Simulation summary

formula & space group & case & method & remark & result \\
\hline
SrEuCu$_{2}$S$_{2}$F$_{2}$ & P4mm & - & DFT (r2SCAN) & - & n(Eu 5d) per atom summed over filled states 0.9; Eu 5d-band center vs. VBM (occupied states) -5.95 eV; n(Eu 4f) per atom summed over filled states 6.9; Eu 4f-band center vs. VBM (occupied states) -0.13 eV; n(Cu 3d) per atom summed over filled states 9.8; Cu 3d-band center vs. VBM (occupied states) -3.55 eV \\
Y11CrF36 & P1 & - & DFT (r2SCAN) & the magnetic order is undecided & magnetic moment 0.06 μ_B/atom \\
Al3Ni2Tm & P6/mmm & - & DFT (r2SCAN) & - & ε$_{2}$^inter(0.5 eV) 85; ε$_{2}$^inter(0.75 eV) 59; ε$_{2}$^inter(1 eV) 36; ε$_{2}$^inter(1.25 eV) 22; ε$_{2}$^inter(1.5 eV) 13; ε$_{2}$^inter(2 eV) 12 \\
Fr$_{2}$AgCl$_{4}$ & P4/mmm & - & r2SCAN+rVV10 & - & formation energy relative to the convex hull 81 meV per atom; mass density 4.20 g/cm³; SOC-corrected formation energy -1.554 eV atom⁻¹ \\
C$_{15}$H$_{18}$N$_{2}$O$_{4}$S & P$\bar{1}$ & - & r2SCAN+rVV10 & - & formation energy relative to the convex hull 214 meV per atom; cohesive energy 4.77 eV atom⁻¹; mass density 1.49 g/cm³ \\
Sc$_{4}$In$_{2}$O$_{9}$ & P$\bar{3}$c1 & temperature: 300 K & DFT (r2SCAN) & - & phonon frequency below which 50% of the heat is carried for a grain size of 100 nm 84 cm⁻¹; phonon frequency below which 90% of the heat is carried for a grain size of 100 nm 229 cm⁻¹ \\
Ni2Si & P4/nmm & - & DFT (r2SCAN) & - & ε$_{2}$^inter(3 eV) 11; ε$_{2}$^inter(5 eV) 11 \\
Rb$_{3}$Bi$_{5}$Cu$_{2}$S$_{10}$ & Pnnm & - & r2SCAN+rVV10 & - & effective mass of holes in the c direction 0.44 m₀ \\
EuPdTl$_{2}$ & Cmcm & (100) slab, EuPdTl$_{2}$-terminated, with EuPdTl$_{2}$ beneath & DFT (r2SCAN) & - & outward relaxation of surface Eu atoms relative to the slab center -0.19 angstrom; outward relaxation of surface Pd atoms relative to the slab center -0.16 angstrom; outward relaxation of surface Tl atoms relative to the slab center 0.11 angstrom \\
Y$_{3}$MoO$_{7}$ & C222$_{1}$ & - & r2SCAN+U & has imaginary modes & largest imaginary phonon frequency -208 cm⁻¹; maximum phonon frequency 815 cm⁻¹; highest long-wavelength LO phonon frequency ω$_{LO}$ 815 cm⁻¹ \\
Pb$_{6}$S$_{5}$ & C2/m & - & r2SCAN+rVV10 & has imaginary modes; without LO-TO splitting & top zone-centre optical mode 233 cm⁻¹ \\
LaCu$_{2}$GeN & Cmcm & - & DFT (r2SCAN) & - & CIELAB lightness L* 65; a* 10; b* value -3; C*$_{ab}$ 11 \\
Sr$_{2}$PdAl$_{3}$ & P$\bar{6}$m2 & - & hybrid DFT (HSE06) & - & C$_{33}$ 37.35 GPa; C$_{44}$ 26.49 GPa; highest Γ-point phonon frequency of the simulation cell 355.7 cm⁻¹; ν$_{H}$ 0.316; longitudinal sound speed in the polycrystalline material 4.219 km s⁻¹; polycrystalline transverse sound velocity 2.190 km s⁻¹ \\
BaSn2S5 & Pccn & neutral S vacancy, site 8e at 0.07 0.14 0.44, S-rich & r2SCAN+rVV10 & - & energy of formation with atoms fixed at their unrelaxed positions 2.59 eV; total moment difference (final − initial) 0.0 μB \\
Zr5CuSb3 & P63/mcm & Na substituting for Zr (8-fold site), 1 in 20 & r2SCAN+SOC & doubtful: it includes the strain energy of another functional's geometry & substitution energy E$_{sub}$ 1.47 eV \\
α-cesium bifluoride & - & holes & r2SCAN + SOC & - & maximum S²σ/τ at room temperature 12 ×10¹⁰ W/(m K² s); maximum S²σ/τ at 600 K 19 ×10¹⁰ W/(m K² s); maximum S²σ/τ at 900 K 19 ×10¹⁰ W/(m K² s) \\
PbZrO$_{4}$ & P2/c & - & DFT-PBEsol & - & magnetic moment 0.00 μ_B/atom \\
Ca$_{2}$Pd$_{6}$Sb & C2/m & (001) slab, 12.1 Å thick film & hybrid DFT (HSE06) & doubtful: it includes the strain energy of another functional's geometry & surface energy σ 0.91 J m⁻² \\
SbAs$_{2}$P & P4mm & - & DFT (r2SCAN) & - & principal component of the electric field gradient at the antimony site -8.14 ×10²¹ V/m²; asymmetry parameter of the electric field gradient at Sb 0.00; magnitude of C$_{Q}$(Sb) 107 MHz; highest pure quadrupole resonance frequency of antimony 32.1 MHz; principal component of the electric field gradient at the phosphorus site 1.17 ×10²¹ V/m²; asymmetry parameter of the electric field gradient at P 0.00 \\
TiRh$_{5}$Si & P4/mmm & - & DFT (r2SCAN) & - & principal component of the electric field gradient at the titanium site -0.31 ×10²¹ V/m²; asymmetry parameter of the electric field gradient at Ti 0.00; magnitude of C$_{Q}$(Ti) 1.83 MHz; highest pure quadrupole resonance frequency of titanium 0.392 MHz; principal component of the electric field gradient at the silicon site 1.08 ×10²¹ V/m²; asymmetry parameter of the electric field gradient at Si 0.00 \\
cubic SrTiO3 & Pm-3m & - & G0W0@r2SCAN (with r2SCAN's spin-orbit coupling added) & - & computed G0W0+SOC direct band gap 3.99 eV; computed G₀W₀+SOC gap difference E$_{g}$(direct) − E$_{g}$(fundamental) 0.37 eV \\
MoN(10$\bar{1}$1) covered by Ru(0001) & - & - & r2SCAN+rVV10 & - & ideal work of separation 3.98 J m⁻²; W$_{adh}$ (upper limit 2 × metal surface energy) 3.98 J m⁻²; wetting angle 76.9 degrees; interface spacing 1.73 angstrom \\
stannite Cu2HgGeS4 & I-42m & -1% biaxial strain in the (110) plane & DFT (r2SCAN) & - & energy difference ΔE with respect to the unstrained lattice 1.693 meV per atom; half-trace of the in-plane stress tensor (compression negative) -1.375 GPa \\
LiSmP$_{4}$O$_{12}$ & C2/c & - & DFT (r2SCAN) & - & closest P–O contact distance 1.49 angstrom; closest Li–O contact distance 1.95 angstrom; closest Sm–O contact distance 2.35 angstrom \\
Cs$_{3}$Ag$_{2}$ScF$_{9}$ & P$\bar{3}$m1 & - & DFT (r2SCAN) & - & μ_0M_s 0.044 T; P(E$_{F}$) -100 % \\
Bi$_{2}$CoTiO$_{6}$ & R3 & - & r2SCAN+U & - & formation energy relative to the convex hull 22 meV per atom; mass density 8.11 g/cm³; SOC-corrected formation energy -1.834 eV atom⁻¹ \\
HfNbInC & P$\bar{3}$m1 & - & BEEF-vdW & - & DOS within ~0.4 eV of E$_{F}$ 0.351 states/eV per atom \\
Th$_{3}$Tl$_{5}$ & Cmcm & - & DFT (r2SCAN) & - & Fermi-level density of states g(E$_{F}$) in the presence of SOC 0.54 per eV per atom \\
Mg$_{3}$VO$_{4}$ & Pm$\bar{3}$m & - & r2SCAN+U & - & maximum local moment m$_{max}$ 2.19 μB; μ_0M_s 0.00 T; E(lowest non-FM order) − E(FM) -107 meV per magnetic atom \\
CdSnGe$_{2}$Cl$_{8}$ & P$\bar{1}$ & - & r2SCAN+rVV10 & - & closest Ge–Cl contact distance 2.36 angstrom; closest Cd–Cl contact distance 2.56 angstrom; closest Sn–Cl contact distance 2.82 angstrom \\
HfZr$_{2}$C$_{3}$ & I4/mmm & P$_{C}$ defect (next to 4 Hf and 2 Zr), substituted fraction x = 1/15 & hybrid DFT (HSE06) & - & DOS within ~0.4 eV of E$_{F}$ 0.118 states/eV per atom \\
Sr$_{4}$Tl$_{3}$Pb & I4/mmm & - & DFT (r2SCAN) & - & closest Sr–Tl contact distance 3.51 angstrom; closest Sr–Pb contact distance 3.54 angstrom \\